Simulation summary

At the DFT-r2SCAN level, tetragonal Mo2B [I4/mcm] shows a permittivity at 633 nm (ε1) of 7.3 and a permittivity at 633 nm (ε2) of 27.

According to DFT-r2SCAN, AuZnSn2 [R3m, no. 160] has a permittivity at 633 nm (ε1) of -20 and a permittivity at 633 nm (ε2) of 28.

According to DFT-r2SCAN, Pd2MnAl [P4/mmm, no. 123] has a permittivity at 633 nm (ε1) of -2.9 and a permittivity at 633 nm (ε2) of 20.

At the DFT-r2SCAN level, V6AlGe [Pm-3] shows a permittivity at 633 nm (ε1) of -1.4 and a permittivity at 633 nm (ε2) of 32.

According to DFT-r2SCAN, Y2CuIn3 [P3m1, no. 156] has a permittivity at 633 nm (ε1) of 2.0 and a permittivity at 633 nm (ε2) of 28.

According to DFT-r2SCAN, ZrAgSn [Pnma, no. 62] has a permittivity at 633 nm (ε1) of 6.0 and a permittivity at 633 nm (ε2) of 17.

According to DFT-r2SCAN, MgPtCuZn [I-4m2, no. 119] has a permittivity at 633 nm (ε1) of -14 and a permittivity at 633 nm (ε2) of 9.2.

At the DFT-r2SCAN level, V2MnB2 [Immm, no. 71] shows a permittivity at 633 nm (ε1) of -1.3 and a permittivity at 633 nm (ε2) of 22.